First-principles data

A substitutional fluorine impurity at the oxygen site (F_O) in Ba₄Hf₃O₁₀ (barium hafnium oxide) (space group #139) (site 4e at 0 0 0.21, in the growth that favours it most) was studied in r2SCAN with HSE06 band edges, where its E_form at the VBM (q = +1) equals -3.60 eV and its E_form at the VBM (q = 0) equals 1.58 eV.
P6422 TaSi2(10-10) on Cmcm Zr3AlN(010) was studied in r2SCAN+rVV10, where its interfacial work of separation equals 4.11 J/m², its closest atomic contact across the interface equals 2.61 Å and its work function of TaSi₂ minus that of Zr₃AlN equals 0.59 eV.
A substitutional bromine impurity at the tellurium site (Br_Te) in BiGeTe₃ (space group #162) was studied in r2SCAN+rVV10 with HSE06 band edges, where its charge-state transition level (+/−) referenced to the VBM equals 0.44 eV and its charge-state transition level (+/−) under the CBM equals 0.31 eV.
CrAsSe₄ (space group #12) (at 600 K) was studied in r2SCAN+rVV10, where its median MFP of heat-carrying phonons equals 12 nm, its median group velocity of heat-carrying phonons equals 2.2 km s⁻¹ and its median relaxation time τ of the heat carriers equals 4.8 ps.
the Ca-Rh-Bi compound Ca₂RhBi₂ (space group #12) was studied in r2SCAN+rVV10, where its C11 equals 93.7 GPa, its C12 equals 37.3 GPa, its C13 equals 29.0 GPa, its C22 equals 89.9 GPa, its C23 equals 44.5 GPa and its C33 equals 71.6 GPa.
Within DFT (PBEsol), NaGaSe₂ (sodium gallium selenide) (space group #122) is found to have a V/N of 26.1 Å^3/atom.
Rb₂Tb₂NpS₆ (rubidium terbium neptunium sulfide) (space group #12) was studied in r2SCAN+rVV10 shifted to the HSE06 gap, where its refractive index at 589 nm normal to the ab plane equals 2.04, its index of refraction at 589 nm along a principal axis tilted 4° from a equals 2.22 and its index of refraction at 589 nm along a principal axis tilted 4° from b equals 2.23.
Within DFT (r2SCAN), W₂FeB₂ (tungsten iron boride) (space group #127) is found to have a DOS at the Fermi level of 0.35 per eV per atom.